At the r2SCAN meta-GGA level, Cr3Pt (P63/mmc) shows a cell volume (Z = 2) of 100.3 Å³.
According to DFT (PBEsol), Mg2Cd2Zn2SeS5 (P1) has a conventional cell volume of 271.0 Å³ and a number of formula units Z of 1.
At the r2SCAN meta-GGA level, Sc2PtPd (Fm-3m) shows a unit-cell volume (16 atoms) of 284.0 Å³.
At the r2SCAN meta-GGA level, Ga6N2P2SbAs (P1) shows a volume of the conventional unit cell of 220.4 Å³, a number of atoms in the cell of 12 and a volume per atom of 18.36 Å³.
At the r2SCAN meta-GGA level, MgZnAl2Sb2Te2 (P3m1) shows a volume of the unit cell of 231.5 Å³, a number of atoms in the cell of 8 and a volume per atom of 28.94 Å³.
At the DFT (PBE) level, MnCoIn2 (P4/mmm) shows a conventional cell volume (Z = 1) of 66.33 Å³.
According to DFT (PBEsol), Sr2ZrSnO6 (I4/m) has a cell volume of 270.2 Å³ and a number of atoms in the cell of 20.
According to r2SCAN+D3, K2Mg(CO3)2 (R-3m) has a conventional cell volume (hexagonal axes) of 388.4 Å³ and a number of formula units Z of 3.
At the r2SCAN meta-GGA level, CoGe13Si17P (Pm) shows a unit cell volume (32 atoms) of 665.3 Å³.
According to r2SCAN meta-GGA, Al2SbP (I-42d) has a unit-cell volume of 826.5 Å³ and a number of formula units Z of 8.
According to r2SCAN meta-GGA, orthorhombic strontium stannate (Pnma) has a unit cell volume of 265.2 Å³ and a number of formula units Z of 4.
At the PET-OMAD-S (machine-learned potential) level, C5Si3 (P3m1) shows a unit cell volume (8 atoms) of 72.21 Å³ and a volume per atom of 9.027 Å³.
According to r2SCAN meta-GGA, AgGa3As2Te2 (P-4m2) has a cell volume V (8 atoms) of 212.2 Å³.
According to r2SCAN+rVV10, Au4MoTe4 (P1) has a volume of the conventional unit cell of 1707 Å³ and a number of atoms in the cell of 72.
At the HSE06 hybrid DFT level, Ca4BiTeSBr (I-4m2) shows a unit cell volume of 479.3 Å³, a number of atoms in the cell of 16 and a volume per atom of 29.95 Å³.
According to DFT (PBEsol), rocksalt sodium hydride has a volume of the conventional unit cell (8 atoms) of 110.2 Å³ and a volume per atom of 13.78 Å³.